Sc$_4$Co$_4$Ge$_7$ (scandium cobalt germanide) (I4/mmm, no. 139) by r2SCAN => unit cell volume 905.4 Å³, number of atoms in the cell 60, volume per atom 15.09 Å³
β-TiCu$_3$ by SG4 => unit cell volume 99.97 Å³, number of formula units Z 2
Eu$_3$Sn$_2$Se$_2$Te$_3$ (R3m, no. 160) by PBEsol => unit cell volume (hexagonal axes) 900.3 Å³, number of formula units Z 3
In$_2$Ga$_2$SbAs$_3$ (R3m, no. 160) by PET-OMat-S (machine-learned potential) => unit cell volume (hexagonal axes) 679.9 Å³, number of atoms in the cell 24
Heusler FeCo$_2$Ge by LDA => unit cell volume 174.4 Å³, number of formula units Z 4
intermetallic Ir$_2$Ga (P2/m, no. 10) by r2SCAN => unit cell volume 169.1 Å³, number of formula units Z 4
Li$_2$CoFe$_3$O$_8$ (lithium cobalt iron oxide) (P2/c, no. 13) by r2SCAN => unit cell volume (Z = 2) 275.0 Å³
LiAl$_5$S$_8$ (lithium aluminum sulfide) (Pmma, no. 51) by r2SCAN => unit cell volume 505.7 Å³, number of formula units Z 2, volume per atom 18.06 Å³